First-principles data

- AcLa3Cs4Te8 (R-3m): r2SCAN+rVV10 mean Bader basin volume (Cs) 41.4 Å³, mean Bader basin volume (La) 24.2 Å³, mean Bader basin volume (Ac) 27.7 Å³, mean Bader basin volume (Te) 53.6 Å³
- Pd3SbP (P21/c): r2SCAN meta-GGA mean Bader basin volume (Pd) 16.9 Å³, mean Bader basin volume (Sb) 21.1 Å³, mean Bader basin volume (P) 14.2 Å³
- HfSm2S5 (Pnma): r2SCAN meta-GGA mean Bader basin volume (Sm) 17.1 Å³, mean Bader basin volume (Hf) 12.2 Å³, mean Bader basin volume (S) 24.2 Å³
- Cu2AsTeSe2 (Cmc21): r2SCAN meta-GGA mean Bader basin volume (Cu) 15.5 Å³, mean Bader basin volume (As) 23.9 Å³, mean Bader basin volume (Te) 35.1 Å³, mean Bader basin volume (Se) 27.2 Å³